| Formula | Symmetry | Theory | Remark | Result |
|---|---|---|---|---|
| cubic CaNiBi | F$\bar{4}$3m, No. 216 | r2SCAN meta-GGA | - | total spin moment per formula unit 0.00 μB |
| cubic NiCu | Pm$\bar{3}$m, No. 221 | r2SCAN meta-GGA | - | net moment per formula unit 0.24 μB |
| tetragonal Cu$_{2}$ZnAl$_{3}$PS$_{5}$ | P$\bar{4}$, No. 81 | r2SCAN meta-GGA | - | total magnetic moment 0.00 μB per formula unit |
| trigonal Mg$_{4}$S$_{3}$Br$_{2}$ | P$\bar{3}$m1, No. 164 | r²SCAN+rVV10 | - | net moment per formula unit 0.00 μB |
| tetragonal CaLaBi | I4/mmm, No. 139 | r²SCAN+rVV10 | - | net moment 0.4 μB/formula unit |
| RbV2O5 | Pmmn | DFT (PBEsol) | another spin order may be lower | magnetic moment 1.00 μB/formula unit |
| hexagonal Sc$_{3}$PtAl$_{3}$Si$_{2}$ | P$\bar{6}$2m, No. 189 | r2SCAN meta-GGA | - | total magnetic moment 0.00 μB/formula unit |
| Nb3GaB4 | P-6m2 | r2SCAN meta-GGA | - | magnetic moment 0.00 μB per formula unit |
| O1-nickel(IV) oxide | P$\bar{3}$m1, No. 164 | r²SCAN+U+rVV10 | - | net magnetic moment 0.00 μB/formula unit |
| Ta3VO6 | R-3 | DFT (PBE) | - | magnetic moment 1.02 μB/formula unit |
| triclinic Ni$_{2}$Mn$_{5}$O$_{12}$ | P$\bar{1}$, No. 2 | DFT (PBE) | - | total spin moment 0.00 μB per formula unit |
| rhombohedral Li$_{2}$OsFeN$_{6}$ | R$\bar{3}$, No. 148 | optB86b-vdW | - | total spin moment 0.01 μB per formula unit |